Calculated properties

1. Na2BaVS4 in P-421c: r2SCAN unit cell volume 378.2 Å³, number of atoms in the cell 16, volume per atom 23.64 Å³
2. rhombohedral Zr2VNi3 in R-3m: LDA unit cell volume (hexagonal axes, 18 atoms) 247.9 Å³, volume per atom 13.77 Å³
3. tetragonal Cd2HgS2Te in I-4m2: r2SCAN+rVV10 unit cell volume (12 atoms) 337.9 Å³, volume per atom 28.16 Å³
4. C4H12Cu3N20 in P-1: r2SCAN+rVV10 unit cell volume 797.2 Å³, number of atoms in the cell 78